DFT results

At the DFT-PBEsol level, monoclinic Co3 Ge1 Ni1 Si3 [No. 6] shows a unit cell volume (Z = 1) of 94.59 Å³.
According to r²SCAN+U, TaV2O6 [P41] has a unit cell volume of 383.0 Å³, a number of formula units Z of 4 and a volume per atom of 10.64 Å³.
According to PET-OMat-S (machine-learned potential), tetragonal Ag1 Gd1 S2 [No. 109] has a unit cell volume of 364.3 Å³ and a number of formula units Z of 4.
At the PET-OMAD-S (machine-learned potential) level, TiCuAl4 [I4/mmm] shows a unit cell volume of 218.0 Å³ and a number of atoms in the cell of 12.
At the DFT (LDA) level, ReMoWSe9 [P3m1] shows a cell volume V of 339.1 Å³ and a number of atoms in the cell of 12.
At the r²SCAN+rVV10 level, monoclinic Cl6 O3 P1 Re1 [No. 14] shows a conventional cell volume (44 atoms) of 988.7 Å³.
At the r²SCAN+rVV10 level, hexagonal Au2 K1 Sb2 Sr1 [No. 187] shows a unit cell volume of 177.7 Å³ and a number of atoms in the cell of 6.
According to r²SCAN+rVV10, rhombohedral Ba1 Na4 Te2 [No. 160] has a cell volume V (hexagonal axes, Z = 6) of 1549 Å³.
At the r²SCAN+rVV10 level, monoclinic Cd1 Ge2 O7 Sn1 [No. 5] shows a cell volume of 282.3 Å³ and a number of atoms in the cell of 22.
According to DFT-r2SCAN, orthorhombic Au4 Ca1 Ge1 [No. 51] has a unit cell volume (12 atoms) of 240.1 Å³.
At the DFT-r2SCAN level, hexagonal C1 Nb1 Sn1 Ti1 [No. 186] shows a unit-cell volume (8 atoms) of 122.2 Å³.
According to r²SCAN+U, Li3V2Si2O10 [Cm] has a volume of the conventional unit cell (Z = 2) of 359.0 Å³.
According to RPBE, Cu3Au-type Ag3Au has a conventional cell volume of 75.78 Å³ and a number of formula units Z of 1.
According to DFT-r2SCAN, orthorhombic Ba2 N3 P1 [No. 63] has a unit cell volume of 414.2 Å³, a number of formula units Z of 4 and a volume per atom of 17.26 Å³.
According to DFT-r2SCAN, tetragonal Ir1 Ti1 V2 [No. 131] has a unit cell volume (8 atoms) of 112.7 Å³.
At the Stillinger-Weber (force field) level, rhombohedral ordered HgSe0.2Te0.8 [No. 160] shows a cell volume (hexagonal axes) of 976.1 Å³ and a number of atoms in the cell of 30.